| formula | symmetry | system | functional | result |
|---|---|---|---|---|
| monoclinic TaBa2Li3N4 | #15 | electron carriers | HSE06 + spin-orbit coupling | Seebeck coefficient at 600 K (doping 1e+18 per cm³) -711 μV/K; Seebeck coefficient at 600 K (doping 1e+19 per cm³) -512 μV/K; Seebeck coefficient at 600 K (doping 1e+20 per cm³) -316 μV/K |
| double perovskite TaGaCa2O6 | - | electron carriers | r2SCAN + spin-orbit coupling | Seebeck coefficient at 600 K (doping 1e+18 per cm³) -750 μV/K; Seebeck coefficient at 600 K (doping 1e+19 per cm³) -551 μV/K; Seebeck coefficient at 600 K (doping 1e+20 per cm³) -356 μV/K; Seebeck coefficient at 600 K (doping 1e+21 per cm³) -177 μV/K |